First-principles data

formula  symmetry  case  method  remark  E_form [eV]
SnZrS3Se  No. 31  neutral native zirconium interstitial, 24-atom simulation cell, with respect to the elemental phases  LDA  doubtful: it includes the strain energy of another functional's geometry  -4.41
α-VAg3O4  -  neutral vanadium vacancy, vanadium chemical potential at its upper limit  r2SCAN  -  11.96
Al6Cu2IrRu3  No. 123  neutral aluminum vacancy (next to 6 Al, 4 Cu and 4 Ir), 48-atom simulation cell, with respect to the elemental phases  MACE-MPA-0 (machine-learned potential)  -  1.79
KHo(CO3)2  C2/c  neutral K vacancy, K-rich  r2SCAN  -  5.43
AlYLa14  No. 123  neutral lanthanum vacancy (site 1 of 5), 32-atom simulation cell, with respect to the elemental phases  rev-vdW-DF2  doubtful: it includes the strain energy of another functional's geometry  1.75
Zr6B2CS3  No. 2  neutral carbon-on-boron antisite, 36-atom simulation cell, with respect to the elemental phases  r²SCAN+SOC  doubtful: it includes the strain energy of another functional's geometry  -0.62
CdBeSe2  No. 115  neutral cadmium vacancy, 32-atom simulation cell, with respect to the elemental phases  HSE06  doubtful: it includes the strain energy of another functional's geometry  3.17
Sn2InMg9  No. 123  neutral hydrogen interstitial defect, 24-atom simulation cell, with respect to the elemental phases  PET-MAD-S 1.6 (machine-learned potential)  -  0.25
Ba3N  P63/mcm  neutral Ba vacancy, Ba-rich  r²SCAN+rVV10  -  1.10
TiHf3Ba4O12  No. 38  neutral hafnium-on-barium antisite (site 1 of 2), 40-atom simulation cell, with respect to the elemental phases  PBEsol  -  3.52